Calculated properties

When CaHf(SO4)3 in R3c is calculated with r²SCAN, the B/G is 3.55, the longitudinal wave velocity is 5.74 km/s, the S-wave velocity VS is 2.60 km/s, the vm is 2.93 km/s, the ΘD is 346 K and the glass limit of κ_lat is 0.96 W/(m·K). We ran r²SCAN on NiTi2S4 in C2/m and found that its B/G is 1.39, its longitudinal wave velocity is 6.14 km/s, its S-wave velocity VS is 3.72 km/s, its vm is 4.11 km/s, its ΘD is 483 K and its glass limit of κ_lat is 1.2 W/(m·K).